{"formula": "Mg₇Tm", "sg": "No. 139", "case": "(001)-oriented surface", "xc": "r²SCAN", "remark": "on the first side of (001), next to Mg", "EFS(H₂ dissociation, adjacent fragments, r²SCAN) [eV]": -0.11}